First-principles data

compound; symmetry; system; theory; plasma frequency ω_p (r²SCAN, with any spin-orbit correction) [eV]
rhombohedral LaThSbTe; R3m; spin-orbit: if heavy; the bands' velocities (r²SCAN, with PBEsol's spin-orbit correction); 4.18
CaTaB4; P6/mmm; -; the bands' velocities (r²SCAN, with PBEsol's spin-orbit correction); 4.54
orthorhombic Ta3W; Immm; -; the bands' velocities (r²SCAN, with PBEsol's spin-orbit correction); 6.52
orthorhombic TaMo2; Cmcm; -; the bands' velocities (r²SCAN, with PBEsol's spin-orbit correction); 6.59